{"formula": "monoclinic Cu2HgSiTe2S2", "sg": "C2", "xc": "HSE06 with spin-orbit coupling", "Eg,dir − Eg (HSE06+SOC) [eV]": 0.00, "decrease in the HSE06 bandgap on including SOC [eV]": 0.06}
{"formula": "Ti3Pt4Sb4", "sg": "I-42m", "xc": "HSE06 with spin-orbit coupling", "Eg,dir − Eg (HSE06+SOC) [eV]": 0.23, "decrease in the HSE06 bandgap on including SOC [eV]": 0.05}